| formula | symmetry | system | theory | remark | result |
|---|---|---|---|---|---|
| CsBrF | I4/mmm, No. 139 | - | r2SCAN+rVV10 | - | theoretical minimum direct band gap 3.070 eV |
| Pd7Se4 | P21212, No. 18 | - | DFT-r2SCAN | - | resistivity temperature coefficient α at 300 K 0.35 % per K; volume resistivity at 77 K 18 μΩ cm; 8 nm wire resistivity at 300 K along the best of three axes 91 μΩ cm; current-weighted MFP at 300 K 3.3 nm; Drude lifetime τD at T = 300 K 9.9 fs; Wiedemann–Franz electronic thermal conductivity at 300 K 7.9 W/(m K) |
| ZrNiSi3 | Cmmm | - | DFT-HSE06 | - | lowest zone-centre optic mode frequency (negative when imaginary) 81.60 cm-1 |
| beta-NaGaO2 | - | Mg_Ga | r2SCAN with HSE06 band edges | further charges may be stable | emission bandwidth at 300 K for electron capture by a center of charge 0 0.63 eV |
| Sc4Rh3Sn(001) surface | P4/mmm, No. 123 | - | RPBE | - | ΔE_ads of undissociated N2 at the RPBE level -2.55 eV |
| lanthanum(111) in contact with Mg-terminated potassium magnesium fluoride (001) (cubic perovskite structure) | - | - | r2SCAN+rVV10 with HSE06 band edges | - | Ec − EF at the interface 2.53 eV |
| CuMgVO4 | Cmcm, No. 63 | Pr dopant on a Cu site, in the growth that favours it most | r2SCAN with HSE06 band edges | further charges may be stable | formation energy ΔEf with the Fermi level at the center of the bandgap 3.99 eV |
| Y2ZrP3 | I4/mmm, No. 139 | -0.5% biaxial strain in the (001) plane | DFT-PBEsol | without LO-TO splitting | top zone-centre optical mode 335 cm-1 |
| YHBrI | P63mc | at 3 GPa | SCAN+rVV10 | - | theoretical minimum direct band gap 3.677 eV |
| C4H6Mn2O6 | P21/c | (10-2) surface, ending in H over O, from the bulk band edges | DFT-HSE06 | - | conduction band minimum below the vacuum level 1.2 eV |
| calcium ferrite-type CaAl2O4 | - | - | DFT-r2SCAN | - | elastic constant C11 369 GPa; elastic constant C12 81.9 GPa; elastic constant C13 127 GPa; elastic constant C22 444 GPa; elastic constant C23 117 GPa; elastic constant C33 385 GPa |
| C4H8N2O | P21/c | - | DFT-HSE06 | - | theoretical VBM–CBM gap 6.3 eV |